* MnRu2PdCo2 [P4mm]: HSE (remark: not the ground state) DOS within ~0.2 eV of EF 0.429 states/eV per atom, spin polarisation in the vicinity of the Fermi level -21.12 %, maximum spin magnetic moment on a single atom 3.907 μB
* antifluorite diiridium phosphide: r²SCAN mean on-site force constant Φii of Ir 257 N/m, mean on-site force constant Φii of P 214 N/m
* FePd6Cu2 [Fmmm]: r²SCAN E_form -0.14 eV/atom
* Sr2InTaO6 [Fm-3m], cell parameters taken from Sr2FeTaO6: G0W0+BSE lowest direct exciton binding energy 1.170 eV, photon energy of the first optically allowed exciton resonance 5.839 eV, index of refraction n at a wavelength of 589 nm accounting for electron-hole attraction 2.008
* Ag6PdF12 [R-3]: r²SCAN rms thermal displacement of Ag atoms parallel to c at 298 K 0.123 Å, √⟨u_⊥c²⟩ of Ag at 298 K 0.141 Å, rms thermal displacement of Pd atoms parallel to c at 298 K 0.102 Å, √⟨u_⊥c²⟩ of Pd at 298 K 0.112 Å, rms thermal displacement of F atoms parallel to c at 298 K 0.171 Å, √⟨u_⊥c²⟩ of F at 298 K 0.168 Å
* Sn2OBr2 [C2/m]: r²SCAN + SOC energy separation of the spin-split valence bands 0.00 meV, coefficient α of the SOC-induced valence-band spin splitting 0.00 eV Å, SOC-induced conduction-band spin splitting 0.00 meV, CB spin-splitting coefficient α 0.00 eV Å
* Np(SO4)2 [C2/m]: r²SCAN+U net magnetization 0.27 μB/atom
* Fr2Ga2Sb2O7 [P-3m1]: r²SCAN conduction-band effective mass parallel to the ab plane 0.76 mₑ, electron effective mass along [001] 1.9 mₑ